{"formula": "RbK3Na4S4", "sg": "I4mm", "case": "+1.8% shear strain between [100] and [001]", "xc": "r2SCAN", "lowest optical phonon frequency at Γ (imaginary shown as negative) [1/cm]": 71.61, "average high-frequency dielectric constant": 3.260, "static refractive index n(0) averaged over directions": 1.805}
{"formula": "IrAl3", "sg": "P63/mmc", "xc": "r2SCAN", "mean Bader basin volume V_Bader of Ir [Å3]": 41.4, "mean Bader basin volume V_Bader of Al [Å3]": 6.6}
{"formula": "Cu2CdSnSeS3", "sg": "Cm", "case": "(010) facet, outermost layer a half-occupied layer of CuS, subsurface CdSnSeS, from the bulk band edges", "xc": "HSE06", "surface ionization potential (IP) [eV]": 6.18}
{"formula": "C3H3InO6", "sg": "P63", "case": "interstitial H, in equilibrium with the phases into which the crystal would decompose", "xc": "r²SCAN+rVV10 with HSE06 band edges", "formation energy in the +1 charge state with the Fermi level at the valence band maximum [eV]": -2.15, "formation energy in the -1 charge state with the Fermi level at the valence band maximum [eV]": 5.60}